- NaAlF4(010) [Cmcm]/BaZnF4(010) [Cmc2_1] junction: r²SCAN+rVV10 W_sep 0.456 J m⁻², shortest nearest-neighbor distance across the interface 2.22 Å, interface dipole -0.475 eV
- monoclinic Ba3AgZn (#12): r²SCAN computed energy gap 0.00 eV
- rhombohedral NaBi2FeO6 (#146): r²SCAN+U density 7.60 g/cc, energy above the convex hull of competing phases 46 meV atom⁻¹
- InGaSe2 (Pmma), sheet, 2 layers: rVV10 cleavage energy Ecl 0.31 J m⁻²
- tetragonal PaPuSe4 (#123): r²SCAN+rVV10 resistivity–mean free path product along the worst axis 405 ×10⁻¹⁶ Ω m², transport spin polarization 100 %
- Rb (Im-3m): r²SCAN (remark: metallic, and in good metals electrons carry most of the heat) κe (Wiedemann–Franz, 300 K) 150 W/(m K), bulk/shear modulus ratio 2.81, longitudinal elastic wave velocity (vl) 1.61 km s⁻¹, shear-wave speed cs 0.79 km s⁻¹, mean sound velocity vm 0.89 km s⁻¹, θD 58 K, minimum lattice thermal conductivity 0.09 W/(m K); vs measured: longitudinal speed of sound = 1.496 km/s (298 K, quasi-isotropic), transverse speed of sound = 770 m/s (bcc), Debye temperature = 56 K (low temperature)
- Mg2CuAg (P4/mmm): r²SCAN N_3d(EF) of Cu in states/(eV·Cu atom) 0.055, N_4d(EF) of Ag in states/(eV·Ag atom) 0.026
- Y2Ga (Pnma): r²SCAN+rVV10 density 5.31 g/cc, energy above the convex hull of competing phases 35 meV atom⁻¹, atomization energy per atom 4.42 eV atom⁻¹, Fermi-level density of states 0.46 per eV per atom
- BaCo2(PO4)2 (P-3): r²SCAN+U net spin moment 0.00 μB/atom
- hexagonal vanadium disilicide (#180), at the lattice parameters of HfSi2: PET-MAD-S 1.6 (machine-learned potential) (remark: without LO-TO splitting) top zone-centre optical mode 278 cm-1
- CaNiGeSi2 (I4mm): r²SCAN lowest optical-branch frequency at the BZ center (negative for an imaginary mode) 120.5 cm-1
- tetragonal Fe5Pt4Au (#123): r²SCAN spontaneous magnetization 1.44 T, Fermi-level spin polarization -59 %
- CuAu-ordered copper indium disulfide (#115), Cu 2p3/2 core level: HSE06 BE relative to the VBM 929.40 eV
- monoclinic In8SnPb (#12), -0.8% biaxial strain parallel to (010): r²SCAN V/N 26.9 Å^3/atom
- AlIn2GaP3Sb (Pm): SevenNet-0 (machine-learned potential) formation energy per atom -0.27 eV atom⁻¹
- PbAc2CoO6 (P21/c): r²SCAN+U shifted to the HSE06 gap n(589 nm) at 19° from c 2.31, refractive index at 589 nm in a direction 37° from the b axis 2.31, n (λ = 589 nm, E at 35° to a) 2.32